* Ce2BeSiC (space group P2_1/m): r2SCAN magnetic moment 1.79 μB/formula unit
* BiSbAs2 (space group Pm): r2SCAN+rVV10 magnetic moment per formula unit 0.00 μB